DFT results

DFT-PBEsol gives sodium hydrogen difluoride (NaHF₂) [R3̄m] (-1.2% uniaxial strain along [0001]) a frequency of the lowest Γ-point optical mode (negative values denote imaginary frequencies) of 153.8 cm-1 and an ε_∞ (isotropic average) of 1.724.
PET-OMat-S (machine-learned potential) predicts that N₄NbTi₂Zr [P4/mmm] has a frequency of the lowest Γ-point optical mode (negative values denote imaginary frequencies) of 116.0 cm-1.
DFT-PBEsol gives KLiTe [P4/nmm] (+2% uniaxial strain along [001]) a frequency of the lowest Γ-point optical mode (negative values denote imaginary frequencies) of 67.31 cm-1, an average lattice thermal conductivity at 300 K of 2.201 W/m·K, a 300 K lattice thermal conductivity (LTC) transverse to the c axis of 2.637 W/m·K, a lattice thermal conductivity in the c direction at 300 K of 1.328 W/m·K and a mean κ_lat of the monoisotopic crystal at T = 300 K of 2.284 W/m·K.
r2SCAN+D4 predicts that lanthana (La₂O₃) [P3̄m1] (-1.2% biaxial strain in the (10-10) plane) has a frequency of the lowest Γ-point optical mode (negative values denote imaginary frequencies) of 105.2 cm-1.
SevenNet-l3i5 (machine-learned potential) predicts that AuCu3-type Sn₃Y has a frequency of the lowest Γ-point optical mode (negative values denote imaginary frequencies) of 39.84 cm-1.
DFT-PBE predicts that CaPb₃ [Pm3̄m] (on the lattice of LaPb3) has a frequency of the lowest Γ-point optical mode (negative values denote imaginary frequencies) of 32.73 cm-1.
PET-OMat-S (machine-learned potential) gives Cu3Au-type Cu₃Pt (-1.2% uniaxial strain along [001]) a frequency of the lowest Γ-point optical mode (negative values denote imaginary frequencies) of 137.7 cm-1.
DFT-PBEsol gives BeHgTe₃Zn [P3m1] a frequency of the lowest Γ-point optical mode (negative values denote imaginary frequencies) of 25.25 cm-1.
SevenNet-l3i5 (machine-learned potential) gives NiAs-type nickel antimonide (-1.5% uniaxial strain along [0001]) a frequency of the lowest Γ-point optical mode (negative values denote imaginary frequencies) of 104.6 cm-1.
DFT-PBEsol predicts that C₃Nb₂Ti [P3̄m1] has a frequency of the lowest Γ-point optical mode (negative values denote imaginary frequencies) of 134.7 cm-1, a phonon-limited basal-plane resistivity at 300 K of 18.67 μΩ-cm, a c-axis resistivity due to electron-phonon scattering at 300 K of 17.23 μΩ-cm, an electron-phonon coupling strength λ of 0.606 and an electron mean free path (EMFP) at 300 K of 5.219 nm.
DFT-PBEsol predicts that AlIn₂N₃ [I4̄m2] has a frequency of the lowest Γ-point optical mode (negative values denote imaginary frequencies) of 103.8 cm-1, an average lattice thermal conductivity at 300 K of 70.48 W/m·K, a 300 K lattice thermal conductivity (LTC) transverse to the c axis of 81.45 W/m·K and a mean κ_lat of the monoisotopic crystal at T = 300 K of 71.06 W/m·K.
DFT-r2SCAN gives CN₂Nb₂Ti [P6̄m2] a frequency of the lowest Γ-point optical mode (negative values denote imaginary frequencies) of 135.0 cm-1.
MACE-MPA-0 (machine-learned potential) predicts that WRuSi [F-43m] has a frequency of the lowest Γ-point optical mode (negative values denote imaginary frequencies) of 204.7 cm-1.
DFT-PBEsol predicts that BaSb₂Sn₂ [P3̄m1] has a frequency of the lowest Γ-point optical mode (negative values denote imaginary frequencies) of 36.67 cm-1.
DFT-PBE gives Al₂TaZr [P4/mmm] a frequency of the lowest Γ-point optical mode (negative values denote imaginary frequencies) of 98.34 cm-1.
PET-MAD-S 1.6 (machine-learned potential) predicts that AlB₅In₂N₈ [P3m1] has a frequency of the lowest Γ-point optical mode (negative values denote imaginary frequencies) of 53.89 cm-1.